First-principles data

compound, symmetry, method, remark, total magnetic moment [μB/formula unit]
EuIBr, #62, r2SCAN+rVV10, -, 7.00
half-Heusler MgNiSb, -, DFT-r2SCAN, -, 0.00
L11 NiCu, R-3m, RPBE, doubtful, 0.20
Mn2Co2Pd2GaAl, P-4m2, DFT-PBEsol, -, 9.88
Hg4BeTe5 (mercury beryllium telluride), #82, r2SCAN+rVV10, -, 0.00
Sr2InTaO6, R-3, r2SCANh, -, 0.00
CaZnF4, I41/a, DFT-PBEsol, -, 0.00
Mn-Fe-Pd-Ni compound Mn2Fe2PdNi3, #12, HSEsol, -, 0.00
CaMnBeAs2 (calcium manganese beryllium arsenide), #156, DFT-r2SCAN, -, 0.00
Mg3FeO4 (magnesium iron oxide), #65, DFT-PBEsol, not the ground state, 0.00
Bi4GeTe7, #164, optB86b-vdW, -, 0.00
ZrTiN (zirconium titanium nitride), #59, DFT-r2SCAN, -, 0.00